Simulation summary

Task: estimate the r²SCAN+D3(BJ) result for ZrS3 in P21/m (+1.5% uniaxial strain along [010]).
Answer: softest optical mode frequency at q = 0 (negative if unstable) 82.91 cm-1

Task: estimate the PBEsol result for PtAl₄Sn in P4/mmm.
Answer: softest optical mode frequency at q = 0 (negative if unstable) 79.22 cm-1

Q: What does r²SCAN+D3(BJ)-ATM give for HfTi2SiC4 in P3m1?
A: The softest optical mode frequency at q = 0 (negative if unstable) is 75.73 cm-1.

Q: What does r2SCAN give for MoFe₂GaN in P4/mmm?
A: The softest optical mode frequency at q = 0 (negative if unstable) is 103.5 cm-1.

Q: What does PBEsol give for BeCdGe₂P₄ in I-4?
A: The softest optical mode frequency at q = 0 (negative if unstable) is 88.71 cm-1.

Q: What does r2SCAN give for CsSnCO₃F in P-6m2?
A: The softest optical mode frequency at q = 0 (negative if unstable) is -258.0 cm-1, the direction-averaged optical dielectric constant is 3.557, the isotropically averaged refractive index n(λ → ∞) is 1.886 and the extraordinary minus ordinary refractive index is -0.133.

Task: estimate the PET-OMAD-S (machine-learned potential) result for Al₃B₂As₅ in Imm2.
Answer: softest optical mode frequency at q = 0 (negative if unstable) 70.88 cm-1

Task: estimate the PBEsol result for Li₄RaSb₂ in R-3m.
Answer: softest optical mode frequency at q = 0 (negative if unstable) 59.23 cm-1

Task: estimate the PET-OMat-S (machine-learned potential) result for GaAl₂PAs₂ in Immm.
Answer: softest optical mode frequency at q = 0 (negative if unstable) 87.83 cm-1

Q: What does r²SCAN+D3(BJ) give for HfSH2 in R-3m?
A: The softest optical mode frequency at q = 0 (negative if unstable) is 47.54 cm-1.

Q: What does PET-OMat-S+D3(BJ) (machine-learned potential) give for ordered Cs₀.₅Rb₀.₅Te in Pmc2₁ (+2% biaxial strain in the (001) plane)?
A: The softest optical mode frequency at q = 0 (negative if unstable) is 25.18 cm-1.

Q: What does HSE06 give for Mn3Si in P63/mmc (remark: not the ground state; doubtful)?
A: The softest optical mode frequency at q = 0 (negative if unstable) is 94.62 cm-1.

Task: estimate the rVV10 result for TaGaSeCl₄ in C2 (-1% uniaxial strain along [100]).
Answer: softest optical mode frequency at q = 0 (negative if unstable) 28.08 cm-1

Q: What does PET-OMat-S (machine-learned potential) give for Zr₃Al₄ in Immm?
A: The softest optical mode frequency at q = 0 (negative if unstable) is 93.45 cm-1.

Task: estimate the PBEsol result for Ni₂ScGe₂ in I4/mmm.
Answer: softest optical mode frequency at q = 0 (negative if unstable) 96.09 cm-1, 300 K lattice-scattering resistivity in the basal plane 33.52 μΩ cm, phonon-limited resistivity along the c axis at room temperature 17.83 μΩ cm, λ 0.493 and mean free path of electrons at room temperature 4.354 nm

Q: What does HISS give for YZr₂N₃ in P-3m1?
A: The softest optical mode frequency at q = 0 (negative if unstable) is 150.7 cm-1.